We ran TM on monoclinic W2Pt2S3Se5 (Pm) and found that its reflectance at 589 nm is 43.64 %, its refractive index at 589 nm is 3.958, its extinction coefficient at 589 nm is 1.873, its refractive index at 193 nm is 2.041 and its extinction coefficient at 193 nm is 1.878.

We ran DFT-r2SCAN on cubic PuRhH3 (plutonium rhodium hydride) (Pm-3m) and found that its site moments (Pu) is 4.87 μB and its site moments (Rh) is 0.03 μB.

We ran DFT-r2SCAN on hexagonal Sm3NiAlS7 (samarium nickel aluminum sulfide) (P6_3) and found that its nearest neighbours (Al–S) is 2.22 Å, its nearest neighbours (Ni–S) is 2.44 Å and its nearest neighbours (Sm–S) is 2.81 Å.

When orthorhombic LaYAl2O6 (lanthanum yttrium aluminum oxide) (Imm2) is calculated with GW (G0W0 from PBE), the theoretical band gap is 5.97 eV.

We ran DFT-r2SCAN on orthorhombic Fe8GaGe2 (iron gallium germanide) (Immm) and found that its largest atomic moment is 2.65 μB, its magnetisation is 1.66 T, its size of the spin polarisation at Fermi level is 10 % and its lead of parallel spins over the best other order is 53 meV per magnetic atom.

When CuCd(SeO3)2 (P21/c) is calculated with DFT-r2SCAN, the nearest neighbours (Se–O) is 1.69 Å, the nearest neighbours (Cu–O) is 1.91 Å and the nearest neighbours (Cd–O) is 2.29 Å.

We ran DFT-PBEsol on rhombohedral ordered GaP0.5Sb0.5 (R3m) ((0001) plane strained biaxially by +2.4%) and found that its lowest optical phonon at the zone centre (negative if imaginary) is 38.72 cm⁻¹.

We ran r2SCAN+rVV10 on amorphous Zr0.79La0.21O1.599N0.198 (remark: a learned potential made the glass) and found that its electronic dielectric constant is 4.92 and its static dielectric constant is 25.8.

We ran DFT-r2SCAN on trigonal K3NaBe2H8 (potassium sodium beryllium hydride) (P-3m1) and found that its mean Bader basin volume (K) is 21.2 Å³, its mean Bader basin volume (Na) is 9.4 Å³, its mean Bader basin volume (Be) is 2.2 Å³ and its mean Bader basin volume (H) is 14.1 Å³.

We ran DFT-r2SCAN on hexagonal Y-Ni-Pt-Pb compound Y3NiPt2Pb3 (P-62m) and found that its plasma frequency is 3.36 eV, its rms Fermi velocity is 4.76 ×10⁵ m/s, its resistivity times mean free path is 22.0 ×10⁻¹⁶ Ω m², its lowest plasma frequency is 2.23 eV, its highest plasma frequency is 4.90 eV and its resistivity times mean free path along best axis is 11.0 ×10⁻¹⁶ Ω m².

When the (110) surface plane of orthorhombic ZnVO3 (zinc vanadium oxide) (Cmcm) (Zn-terminated, with 3 O beneath) is calculated with r2SCAN+U, the moment within spheres of topmost atoms (V) is 0.76 μB.

We ran r2SCAN+rVV10 with HSE06 band edges on the Sn_Te defect in monoclinic Ba5SnTe6 (barium tin telluride) (C2/m) (Wyckoff position 4i (0.26, 0, 0.74)) (remark: further charges may be stable) and found that its transition level above valence band (+2/0) is 1.12 eV, its transition level below conduction band (+2/0) is 1.17 eV, its transition level above valence band (0/-1) is 1.38 eV, its transition level below conduction band (0/-1) is 0.92 eV, its transition level above valence band (-1/-2) is 1.65 eV and its transition level below conduction band (-1/-2) is 0.65 eV.

We ran DFT-r2SCAN on cubic Ba2PdScO6 (barium palladium scandium oxide) (Fm-3m) and found that its reflectance (450 nm) is 29 %, its reflectance (550 nm) is 23 %, its reflectance (633 nm) is 20 % and its reflectance (650 nm) is 19 %.

When Ta49Ti34B17 glass is calculated with DFT-r2SCAN (remark: a learned potential made the glass; this method failed its lab check), the total thermal conductivity (600 K) is 9.32 W/(m K).

We ran r2SCAN+U on triclinic FeGa2SnO6 (iron gallium tin oxide) (P1) and found that its elastic constant (C45) is -5.3 GPa, its elastic constant (C46) is -6.0 GPa and its elastic constant (C56) is 11.9 GPa.

We ran r2SCAN+rVV10 on the (100) surface of SrPdPtBi2 (P21/m) (ending in Bi over SrPdBi) and found that its surface energy is 0.70 J/m².

When the Na_C defect in cubic diamond (C) is calculated with DFT-HSE06, the zero phonon line (hole capture at charge -1) is 3.38 eV, the relaxation energy (hole capture at charge -1) is 0.10 eV, the mean phonon energy (hole capture at charge -1) is 102 meV, the classical barrier to nonradiative capture (hole capture at charge -1) is 27.69 eV, the emission peak if radiative (hole capture at charge -1) is 3.28 eV and the emission width at 300 K (hole capture at charge -1) is 0.24 eV.

When amorphous 87.6SiO2-9.3TiO2-3.1Y2O3 (mol%) is calculated with a learned potential, the density is 2.367 g/cm³, the number density is 65.120 atoms/nm³ and the mean coordination of the cations is 4.134.

We ran DFT-PBEsol on rhombohedral TaV2C2 (tantalum vanadium carbide) (R-3m) and found that its volume is 10.9 Å³ per atom.

We ran r2SCAN+rVV10 on tetragonal Cd2SiAs2Br2 (P-4m2) and found that its formation energy is -0.45 eV per atom.

We ran HSE06 + SOC on electrons in antiperovskite Sr3SbN (Pm-3m) and found that its Seebeck coefficient at 300 K (doping 1e+18 per cm³) is -397 μV/K, its Seebeck coefficient at 300 K (doping 1e+19 per cm³) is -209 μV/K and its Seebeck coefficient at 300 K (doping 1e+20 per cm³) is -70 μV/K.

When rhombohedral GeAs3 (R-3m) is calculated with r2SCAN+rVV10, the unscreened plasma energy of free electrons is 4.58 eV, the least unscreened plasma energy over polarisations is 4.43 eV, the lowest plasmon is 18.46 eV, the sunlight absorbed by an opaque piece is 49 %, the daylight through a 10 nm film is 23 % and the width of hyperbolic range is 0.00 eV.

When marcasite-type OsP2 (T = 600 K) is calculated with DFT-r2SCAN, the frequency below which heat is carried in 100 nm grains (50%) is 118 cm-1 and the frequency below which heat is carried in 100 nm grains (90%) is 325 cm-1.

We ran DFT-r2SCAN on tetragonal NbP2S8 (P-4n2) (T = 300 K) and found that its lattice thermal conductivity (a) is 2.3 W/(m K), its lattice thermal conductivity (b) is 2.3 W/(m K) and its lattice thermal conductivity (c) is 0.83 W/(m K).

We ran DFT-r2SCAN on SrPd3As2 (C2/m) and found that its electrons per atom (filled shells, Pd 4d) is 9.3, its band centre from the Fermi level (filled shells, Pd 4d) is -3.18 eV, its electrons per atom (filled shells, As 4s) is 1.7, its band centre from the Fermi level (filled shells, As 4s) is -11.54 eV, its electrons per atom (filled shells, As 4p) is 3.8 and its band centre from the Fermi level (filled shells, As 4p) is -3.75 eV.

When SrC (C2/m) is calculated with r2SCAN+rVV10, the electrons per atom (filled shells, C 2p) is 3.4 and the band centre from the Fermi level (filled shells, C 2p) is -4.60 eV.

We ran DFT-r2SCAN on NiRh2Pt (I-4m2) and found that its unscreened plasma energy of free electrons is 5.48 eV, its least unscreened plasma energy over polarisations is 4.49 eV, its plasmonic quality −ε1/ε2 at 633 nm is 0.91, its sunlight absorbed by an opaque piece is 22 %, its daylight through a 10 nm film is 12 % and its width of hyperbolic range is 0.00 eV.

We ran DFT-r2SCAN on orthorhombic Sr-Cu-In compound SrCu5In2 (Immm) and found that its mean Bader basin volume (Sr) is 18.7 Å³, its mean Bader basin volume (Cu) is 16.4 Å³ and its mean Bader basin volume (In) is 23.3 Å³.

We ran DFT-r2SCAN on tetragonal Rh2VGe (rhodium vanadium germanide) (I4/mmm) and found that its bulk modulus is 226 GPa.

We ran r2SCAN+rVV10 on orthorhombic Pt-Au-Bi compound PtAu2Bi4 (Cmmm) and found that its unscreened plasma energy of free electrons is 4.95 eV, its least unscreened plasma energy over polarisations is 4.00 eV, its lowest plasmon is 11.25 eV, its plasmonic quality −ε1/ε2 at 633 nm is 0.18, its sunlight absorbed by an opaque piece is 37 % and its daylight through a 10 nm film is 24 %.

We ran DFT-r2SCAN on TmFe6Sn6 (P6/mmm) and found that its states at the Fermi level is 0.42 per eV per atom.

When orthorhombic MgGa2Te4 (magnesium gallium telluride) (Fmm2) is calculated with HLE16, the onset of strong absorption (10 per μm) is 2.238 eV, the reflectance at 589 nm is 26.23 %, the refractive index at 589 nm is 3.049, the extinction coefficient at 589 nm is 0.374, the refractive index at 193 nm is 1.915 and the extinction coefficient at 193 nm is 2.168.